{"formula": "Mn5B2", "sg": "C2/c", "xc": "DFT (PBEsol)", "shortest distance from Mn to its first shell of neighbours [Å]": 2.012, "longest distance from Mn to its first shell of neighbours [Å]": 2.134}